1. Mo2NiPt (Pmm2): GGA-PBEsol softest optical mode frequency at q = 0 (negative if unstable) 113.4 cm-1
2. ordered Hg0.5Cd0.5Se (R3m): GGA-PBEsol softest optical mode frequency at q = 0 (negative if unstable) 20.41 cm-1
3. Al2Mo3Ru3 (R32): PET-OMAD-S (machine-learned potential) softest optical mode frequency at q = 0 (negative if unstable) 105.9 cm-1
4. Pt8Co2ZnHg (I4/mmm): GGA-PBEsol softest optical mode frequency at q = 0 (negative if unstable) 54.41 cm-1
5. Zn2SCl2 (P-3m1): r2SCAN+D3(BJ) softest optical mode frequency at q = 0 (negative if unstable) 75.50 cm-1
6. ordered SrSe0.75Te0.25 (I4/mmm): GGA-PBEsol softest optical mode frequency at q = 0 (negative if unstable) 57.68 cm-1, mean high-frequency relative permittivity 5.617, directionally averaged long-wavelength refractive index 2.370, birefringence n_∥ − n_⊥ relative to the optic axis -0.001
7. Ag2In2S3Se (C2), +1.5% biaxial strain in (001), no Poisson relaxation: HSE softest optical mode frequency at q = 0 (negative if unstable) 38.32 cm-1
8. BaSe3Zr (Cmmm), using the BaZrS3 cell parameters: MACE-MPA-0 (machine-learned potential) softest optical mode frequency at q = 0 (negative if unstable) 14.61 cm-1
9. CuMg2Sc2 (I4/mmm), uniaxial [100] strain of -1%: GGA-PBEsol softest optical mode frequency at q = 0 (negative if unstable) 123.9 cm-1
10. Sr2Ru2NiIrAs4 (C222), -1.2% biaxial strain in the (010) plane: GGA-PBEsol softest optical mode frequency at q = 0 (negative if unstable) 39.23 cm-1
11. HfMgPtZn (F-43m), +0.75% equibiaxial strain in (001): HSE softest optical mode frequency at q = 0 (negative if unstable) 90.50 cm-1
12. Ba2F6Zn (P-3m1), uniaxial [0001] strain of -1.5%: GGA-PBEsol softest optical mode frequency at q = 0 (negative if unstable) -72.06 cm-1, mean high-frequency relative permittivity 2.778, directionally averaged long-wavelength refractive index 1.667, birefringence n_∥ − n_⊥ relative to the optic axis 0.000
13. AgCoP (F-43m): MACE-MPA-0 (machine-learned potential) softest optical mode frequency at q = 0 (negative if unstable) 148.7 cm-1
14. BaGa3Sn (I4mm): GGA-PBEsol softest optical mode frequency at q = 0 (negative if unstable) 52.96 cm-1
15. Br2Cl3Cs2IS (Fmm2): GGA-PBEsol softest optical mode frequency at q = 0 (negative if unstable) 25.72 cm-1, mean high-frequency relative permittivity 4.547, directionally averaged long-wavelength refractive index 2.132
16. AgCaZn2 (R3m): HSE softest optical mode frequency at q = 0 (negative if unstable) 47.86 cm-1
17. AsCu2 (Fm-3m): HSE softest optical mode frequency at q = 0 (negative if unstable) 125.2 cm-1
18. AlGaO2S2Zn (C2), +2% biaxial strain in (001), no Poisson relaxation: MACE-MPA-0 (machine-learned potential) softest optical mode frequency at q = 0 (negative if unstable) 66.35 cm-1
19. Al3As6GaIn2 (P31m): r²SCAN softest optical mode frequency at q = 0 (negative if unstable) 60.65 cm-1
20. CuGa2Zr (P4/mmm), under 1.5 GPa pressure: GGA-PBEsol softest optical mode frequency at q = 0 (negative if unstable) 98.16 cm-1
21. InSr2 (I4/mmm): rev-vdW-DF2 softest optical mode frequency at q = 0 (negative if unstable) 80.39 cm-1
22. Mo4Ru3W (I4/mmm): GGA-PBEsol softest optical mode frequency at q = 0 (negative if unstable) -128.6 cm-1
23. CdPtRhZn (Pmmm): PET-MAD-S 1.6 (machine-learned potential) softest optical mode frequency at q = 0 (negative if unstable) 56.42 cm-1
24. Ge5S3Se2 (R-3m): r²SCAN softest optical mode frequency at q = 0 (negative if unstable) -137.4 cm-1
25. GaLu3N6Y2 (P-6m2): r²SCAN softest optical mode frequency at q = 0 (negative if unstable) 75.21 cm-1, mean high-frequency relative permittivity 6.564, directionally averaged long-wavelength refractive index 2.562
26. Al2Zr (P6/mmm), uniaxial [1-100] strain of -3%: GGA-PBEsol softest optical mode frequency at q = 0 (negative if unstable) 138.7 cm-1
27. Ga2AlBAs4 (R3m): GFN1-xTB (tight binding) softest optical mode frequency at q = 0 (negative if unstable) 36.83 cm-1
28. ordered GaSe0.5S0.5 (P3m1), uniaxial [1-100] strain of +1.5%: vdW-DF2 softest optical mode frequency at q = 0 (negative if unstable) 18.56 cm-1
29. Sc2GaP (Cmcm), -0.5% biaxial strain in the (001) plane: r²SCAN softest optical mode frequency at q = 0 (negative if unstable) 83.08 cm-1
30. Ag2Se3Ti (Imm2), using the Ag2SnSe3 cell parameters: MACE-MPA-0 (machine-learned potential) softest optical mode frequency at q = 0 (negative if unstable) 41.04 cm-1
31. Al2In2P3Sb (R3m): PET-MAD-S 1.6 (machine-learned potential) softest optical mode frequency at q = 0 (negative if unstable) 40.81 cm-1
32. B2LaORh2 (I4/mmm): GGA-PBEsol softest optical mode frequency at q = 0 (negative if unstable) 115.5 cm-1